DFT results

Calculations on LiSnAs (space group P3m1, no. 156) with DFT (r2SCAN) yield a calculated minimum direct band gap of 1.230 eV.
With SOGGA11-X, we obtain for C12H10P2Te2 (space group P1, no. 1) (at p = 6 GPa) a calculated minimum direct band gap of 2.556 eV.
With DD-r²SCANH, we obtain for Lu3YO6 (space group P3m1, no. 156) (fixed La3YO6 cell) a calculated minimum direct band gap of 5.496 eV.
Calculations on SeS (space group P1) with HSE06+D3 yield a calculated minimum direct band gap of 3.061 eV.
Calculations on BaSnSeO6 (space group P312) with AM05 yield a calculated minimum direct band gap of 2.606 eV.
With hybrid DFT (HSE06), we obtain for KTlPb2Br6 (space group R3, no. 146) a calculated minimum direct band gap of 3.174 eV.
With GW (G0W0@r²SCAN), we obtain for Be2Zn3Se3Te2 (space group R3m, no. 160) a calculated minimum direct band gap of 2.218 eV.
With rev-vdW-DF2, we obtain for SeO (space group Ama2) a calculated minimum direct band gap of 0.550 eV.
With DFT (r2SCAN), we obtain for PbTi4O9 (space group C2, no. 5) a calculated minimum direct band gap of 3.184 eV.
Calculations on chalcopyrite AgInS2 (ε_[110] = -0.5%, uniaxial) with hybrid DFT (HSE06) yield a calculated minimum direct band gap of 1.552 eV and a hole effective mass (harmonic mean over directions) of 0.438 m_e. When unstrained AgInS2 (chalcopyrite, I-42d) is measured, the band gap is 1.9 eV.
With PBEsol+D3, we obtain for a (010) film of Ag2AlF5 (about 14 Å thick, orientation given in the ordered crystal's axes, with chlorine in place of the outermost fluorine) a calculated minimum direct band gap of 1.187 eV.
Calculations on A-La2O3 ([0001], [1-100] shear strain component = +1.2%) with hybrid DFT (HSE06) yield a calculated minimum direct band gap of 5.434 eV, an E_strained − E_unstrained of 0.492 meV/atom and a τ_shear of 0.769 GPa. As measured, La2O3 (C-form, Ia-3) has an optical gap of 5.6 eV (film, onset of strong absorption, UV absorption edge).